Simulation summary

| Formula | Symmetry | System | Method | Surface energy [J/m²] |
|---|---|---|---|---|
| TaNb5Ru6 | Immm | (001) surface, 12.6 Å film | r²SCAN | 2.67 |
| KAs2 | C2/m | (010) surface, 10.9 Å film | GGA-PBEsol | 0.42 |
| Ti3Ni20B6 | Fm-3m | (311) surface, no spin | r²SCAN | 2.73 |
| Ir$_3$Ga$_4$Al(001) slab | P$\bar{4}$n2 | - | r²SCAN | 1.97 |
| Li$_6$LaAs$_3$(0001) slab | P31m | - | r²SCAN | 0.41 |
| FePt$_2$(001) slab | I4$_1$/amd | 23.0 Å thin film | r²SCAN | 2.37 |
| Zr3N | P-31m | (2-1-12) surface | r²SCAN | 1.96 |
| La2MgRuO6 | R-3 | (10-14) surface, ending in 2 O over La2MgRuO2 | r²SCAN | 1.31 |
| NdCoSi(103) slab | I4$_1$md | - | r²SCAN | 1.36 |
| Sc2CoSi2 | C2/m | (010) surface, ending in Sc2CoSi2 over Sc2CoSi2 | r²SCAN | 2.09 |
| K2NaInF6 | Fm-3m | (210) surface | r²SCAN | 0.48 |
| Sc2V2O7 | P-1 | (100) surface, ending in half a plane of O over O and V | r2SCAN+U | 1.17 |
| MnTc3O8 | P2 | (100) surface | r²SCAN | 1.65 |
| Tb$_2$Ir$_2$Be(100) slab | C2/c | - | r²SCAN | 1.53 |
| Ga$_2$BiAs(100) slab | P$\bar{4}$m2 | - | r2SCAN+rVV10 | 0.59 |
| CaRh$_3$B$_2$(10$\bar{1}$0) slab | P6/mmm | top layer half a layer of CaRh, then B | r²SCAN | 2.06 |
| Mg$_3$As$_2$(010) slab | Fdd2 | - | r2SCAN+rVV10 | 0.73 |
| Mg$_4$MnTaN$_6$(10$\bar{1}$) slab | C2 | - | r²SCAN | 1.14 |
| Y$_5$Si$_3$C(10$\bar{1}$0) slab | P6$_3$/mcm | top layer Si, then Y | r²SCAN | 1.38 |
| Li$_2$SrGeS$_4$(101) slab | I$\bar{4}$2m | top layer half a layer of Sr, then S | r²SCAN | 0.60 |
| Nd$_5$Te$_7$(20$\bar{3}$) slab | C2/m | - | r2SCAN+rVV10 | 0.63 |
| ZrPdSi(001) slab | Pnma | top layer Pd, then Si | r²SCAN | 2.11 |
| MnCr$_2$S$_4$(101) slab | C2/m | - | r²SCAN | 0.69 |
| ordered MgTe$_{0.5}$S$_{0.5}$(101) slab | I$\bar{4}$2d | - | r2SCAN+rVV10 | 0.70 |